Within PBEsol, BaSrAg2Sb2Se6 (space group Pm) is found to have a unit cell volume of 316.9 Å³ and a number of atoms in the cell of 12.
Within PBEsol, ordered Sr0.5Ca0.5NbO3 (space group Imm2, No. 44) is found to have a unit cell volume of 250.3 Å³ and a number of atoms in the cell of 20.
Ge5Te4I (space group R-3m, No. 166) was studied in r2SCAN+rVV10, where its unit cell volume (hexagonal axes, Z = 3) equals 808.8 Å³ and its volume per atom equals 26.96 Å³.
Within r2SCAN, CoTi4S8 (space group C2/m) is found to have a volume of the conventional unit cell (Z = 2) of 459.2 Å³.